{"compound": "BaPt2In2", "space_group": "#139", "method": "DFT-r2SCAN", "total spin moment per formula unit [μB]": 0.00}